rhombohedral BaSiF6 in R-3m; r2SCAN meta-GGA; hole eff. mass (ab plane): 2.7 mₑ; m*h,∥c: 8.1 mₑ
monoclinic Al2Ca3Sb4 in C2/c; r2SCAN+rVV10; hole effective mass at 9° from the normal to the ab plane: 0.15 mₑ; b-axis hole effective mass: 0.38 mₑ; hole band mass in a direction inclined at 9° to [100]: 0.48 mₑ